Simulation summary

ZnGaON [Pmc2₁] by r²SCAN → lattice thermal conductivity in its best direction at 300 K by the Boltzmann equation in r2SCAN 43.23 W/(m K)